Y₃GaO₆ in Cmc2₁, at 10 GPa
functional: r²SCAN
V/N: 12.5 Å^3/atom

NaV₆O₁₁ in Cmc2₁
functional: r²SCAN+U
V/N: 10.5 Å^3/atom